| Compound | Space group | System | Theory | Result |
|---|---|---|---|---|
| TeSe2 | P1 | - | r²SCAN+rVV10 shifted to the HSE06 gap | calculated onset above band gap 0.29 eV; onset of direct absorption at 10 per μm 2.00 eV; direct absorption at 589 nm 22 per μm; efficiency of an ideal solar cell 0.5 μm thick by direct absorption 21.9 % |
| YScZr₂ | Amm2 | - | r²SCAN | volume 26 Å³ per atom |
| orthorhombic lanthanum indate | - | - | AMSET without the carriers' screening of phonons (r²SCAN's bands fitted to HSE06's, with spin-orbit coupling) | mobility of electrons at 900 K by AMSET 7 cm²/(V s); peak power factor with electrons at 900 K by AMSET 2.3 μW/(cm K²); Seebeck coefficient with 10¹⁹ electrons per cm³ at 900 K by AMSET -317 μV/K; peak figure of merit with electrons at 900 K for an assumed lattice 0.17; mobility of electrons at 900 K by AMSET along the second-best axis 7 cm²/(V s); rate at which polar phonons scatter electrons in the pure crystal at 900 K 522.3 per ps |
| quartz (silica) | P3₂21 | (10-10) surface, outermost layer Si, subsurface O | r²SCAN | outer atoms move out from slab middle (Si) -0.68 Å |